TiNb14Sn (P4/mmm); r2SCAN; average Bader charge of Ti: 0.96 e; average Bader charge of Nb: 0.00 e; average Bader charge of Sn: -0.96 e